{"compound": "τ-boride Co21Al2B6", "method": "r²SCAN", "Co 3d projected DOS at the Fermi level (states/eV per Co atom)": 1.02, "Al 3p projected DOS at the Fermi level (states/eV per Al atom)": 0.21, "B 2p projected DOS at the Fermi level (states/eV per B atom)": 0.21}
{"compound": "HfZrMnRu", "space_group": "P4mm", "method": "r²SCAN", "Hf 5d projected DOS at the Fermi level (states/eV per Hf atom)": 0.56, "Zr 4d projected DOS at the Fermi level (states/eV per Zr atom)": 0.58, "Mn 3d projected DOS at the Fermi level (states/eV per Mn atom)": 0.88, "Ru 4d projected DOS at the Fermi level (states/eV per Ru atom)": 0.42}
{"compound": "La2NiN", "space_group": "Cmcm", "method": "r²SCAN", "La 5d projected DOS at the Fermi level (states/eV per La atom)": 0.56, "La 4f projected DOS at the Fermi level (states/eV per La atom)": 0.065, "Ni 3d projected DOS at the Fermi level (states/eV per Ni atom)": 0.36, "N 2p projected DOS at the Fermi level (states/eV per N atom)": 0.065}
{"compound": "SrIr3Zn2", "space_group": "P6/mmm", "method": "r²SCAN", "Sr 4d projected DOS at the Fermi level (states/eV per Sr atom)": 0.13, "Ir 5d projected DOS at the Fermi level (states/eV per Ir atom)": 1.53, "Zn 3d projected DOS at the Fermi level (states/eV per Zn atom)": 0.036}
{"compound": "Th2PtP2", "space_group": "P6_3/mmc", "method": "r²SCAN", "Th 6d projected DOS at the Fermi level (states/eV per Th atom)": 0.30, "Th 5f projected DOS at the Fermi level (states/eV per Th atom)": 0.12, "Pt 5d projected DOS at the Fermi level (states/eV per Pt atom)": 0.047, "P 3p projected DOS at the Fermi level (states/eV per P atom)": 0.032}
{"compound": "Bi11Sb", "space_group": "Cm", "method": "r2SCAN+rVV10", "Bi 6s projected DOS at the Fermi level (states/eV per Bi atom)": 0.008, "Bi 6p projected DOS at the Fermi level (states/eV per Bi atom)": 0.048, "Sb 5s projected DOS at the Fermi level (states/eV per Sb atom)": 0.009, "Sb 5p projected DOS at the Fermi level (states/eV per Sb atom)": 0.047}
{"compound": "Mg3PdZn", "space_group": "C2/m", "method": "r²SCAN", "Pd 4d projected DOS at the Fermi level (states/eV per Pd atom)": 0.11, "Zn 3d projected DOS at the Fermi level (states/eV per Zn atom)": 0.004}
{"compound": "Co2AlSi", "space_group": "P4/mmm", "method": "r²SCAN", "Co 3d projected DOS at the Fermi level (states/eV per Co atom)": 0.28, "Al 3p projected DOS at the Fermi level (states/eV per Al atom)": 0.12, "Si 3p projected DOS at the Fermi level (states/eV per Si atom)": 0.14}
{"compound": "Sc4PI5", "space_group": "C2/m", "method": "r2SCAN+rVV10", "Sc 3d projected DOS at the Fermi level (states/eV per Sc atom)": 0.73, "P 3p projected DOS at the Fermi level (states/eV per P atom)": 0.015, "I 5p projected DOS at the Fermi level (states/eV per I atom)": 0.031}
{"compound": "RbAmPo2", "space_group": "R-3m", "method": "r2SCAN+rVV10", "Am 6d projected DOS at the Fermi level (states/eV per Am atom)": 0.12, "Am 5f projected DOS at the Fermi level (states/eV per Am atom)": 1.95, "Po 6p projected DOS at the Fermi level (states/eV per Po atom)": 0.60}
{"compound": "Ba6NiIn2", "space_group": "P21/c", "method": "r²SCAN", "Ba 5d projected DOS at the Fermi level (states/eV per Ba atom)": 0.46, "Ni 3d projected DOS at the Fermi level (states/eV per Ni atom)": 0.13, "In 5s projected DOS at the Fermi level (states/eV per In atom)": 0.019, "In 5p projected DOS at the Fermi level (states/eV per In atom)": 0.97}
{"compound": "Ce2SnH2", "space_group": "I4/mmm", "method": "r²SCAN", "Ce 5d projected DOS at the Fermi level (states/eV per Ce atom)": 0.15, "Ce 4f projected DOS at the Fermi level (states/eV per Ce atom)": 0.30, "Sn 5s projected DOS at the Fermi level (states/eV per Sn atom)": 0.005, "Sn 5p projected DOS at the Fermi level (states/eV per Sn atom)": 0.18, "H 1s projected DOS at the Fermi level (states/eV per H atom)": 0.005}
{"compound": "NbPt3Zn2", "space_group": "P4/mmm", "method": "r²SCAN", "Nb 4d projected DOS at the Fermi level (states/eV per Nb atom)": 0.88, "Pt 5d projected DOS at the Fermi level (states/eV per Pt atom)": 0.21, "Zn 3d projected DOS at the Fermi level (states/eV per Zn atom)": 0.007}
{"compound": "AgZn2Ga", "space_group": "Imm2", "method": "r²SCAN", "Ag 4d projected DOS at the Fermi level (states/eV per Ag atom)": 0.063, "Zn 3d projected DOS at the Fermi level (states/eV per Zn atom)": 0.009, "Ga 4s projected DOS at the Fermi level (states/eV per Ga atom)": 0.15, "Ga 4p projected DOS at the Fermi level (states/eV per Ga atom)": 0.28}
{"compound": "SnSbTe4", "space_group": "C2/m", "method": "r2SCAN+rVV10", "Sn 5s projected DOS at the Fermi level (states/eV per Sn atom)": 0.19, "Sn 5p projected DOS at the Fermi level (states/eV per Sn atom)": 0.094, "Sb 5s projected DOS at the Fermi level (states/eV per Sb atom)": 0.13, "Sb 5p projected DOS at the Fermi level (states/eV per Sb atom)": 0.15, "Te 5s projected DOS at the Fermi level (states/eV per Te atom)": 0.023, "Te 5p projected DOS at the Fermi level (states/eV per Te atom)": 0.58}
{"compound": "Ag3Zn7Ga2", "space_group": "P2/m", "method": "r²SCAN", "Ag 4d projected DOS at the Fermi level (states/eV per Ag atom)": 0.043, "Zn 3d projected DOS at the Fermi level (states/eV per Zn atom)": 0.006, "Ga 4s projected DOS at the Fermi level (states/eV per Ga atom)": 0.084, "Ga 4p projected DOS at the Fermi level (states/eV per Ga atom)": 0.36}
{"compound": "LaSiBi", "space_group": "Cmcm", "method": "r2SCAN+rVV10", "La 5d projected DOS at the Fermi level (states/eV per La atom)": 0.37, "La 4f projected DOS at the Fermi level (states/eV per La atom)": 0.10, "Si 3p projected DOS at the Fermi level (states/eV per Si atom)": 0.17, "Bi 6s projected DOS at the Fermi level (states/eV per Bi atom)": 0.013, "Bi 6p projected DOS at the Fermi level (states/eV per Bi atom)": 0.35}
{"compound": "LaHfCu", "space_group": "P4/nmm", "method": "r²SCAN", "La 5d projected DOS at the Fermi level (states/eV per La atom)": 1.23, "La 4f projected DOS at the Fermi level (states/eV per La atom)": 0.13, "Hf 5d projected DOS at the Fermi level (states/eV per Hf atom)": 0.67, "Cu 3d projected DOS at the Fermi level (states/eV per Cu atom)": 0.10}
{"compound": "Ti3CoIr2", "space_group": "Cmmm", "method": "r²SCAN", "Ti 3d projected DOS at the Fermi level (states/eV per Ti atom)": 0.56, "Co 3d projected DOS at the Fermi level (states/eV per Co atom)": 0.12, "Ir 5d projected DOS at the Fermi level (states/eV per Ir atom)": 0.24}
{"compound": "MnRuSi2", "space_group": "P4/mmm", "method": "r²SCAN", "Mn 3d projected DOS at the Fermi level (states/eV per Mn atom)": 0.98, "Ru 4d projected DOS at the Fermi level (states/eV per Ru atom)": 0.33, "Si 3p projected DOS at the Fermi level (states/eV per Si atom)": 0.083}
{"compound": "Tb2Pt7In16", "space_group": "Cmmm", "method": "r²SCAN", "Tb 5d projected DOS at the Fermi level (states/eV per Tb atom)": 0.73, "Pt 5d projected DOS at the Fermi level (states/eV per Pt atom)": 0.21, "In 5s projected DOS at the Fermi level (states/eV per In atom)": 0.060, "In 5p projected DOS at the Fermi level (states/eV per In atom)": 0.34}
{"compound": "Y2Rh12P7", "space_group": "P-3", "method": "r²SCAN", "Y 4d projected DOS at the Fermi level (states/eV per Y atom)": 0.49, "Rh 4d projected DOS at the Fermi level (states/eV per Rh atom)": 0.78, "P 3p projected DOS at the Fermi level (states/eV per P atom)": 0.29}
{"compound": "Fe16SiC4", "space_group": "C2/m", "method": "r²SCAN", "Fe 3d projected DOS at the Fermi level (states/eV per Fe atom)": 0.53, "Si 3p projected DOS at the Fermi level (states/eV per Si atom)": 0.26, "C 2p projected DOS at the Fermi level (states/eV per C atom)": 0.24}
{"compound": "CaLaSn", "space_group": "P4/nmm", "method": "r²SCAN", "Ca 3d projected DOS at the Fermi level (states/eV per Ca atom)": 0.22, "La 5d projected DOS at the Fermi level (states/eV per La atom)": 0.59, "La 4f projected DOS at the Fermi level (states/eV per La atom)": 0.055, "Sn 5s projected DOS at the Fermi level (states/eV per Sn atom)": 0.004, "Sn 5p projected DOS at the Fermi level (states/eV per Sn atom)": 0.22}